compound & symmetry & method & unit cell volume [Å³] & number of atoms in the cell \\
\hline
Zr3Al3C5 & P63/mmc, #194 & DFT (LDA) & 258.9 & 22 \\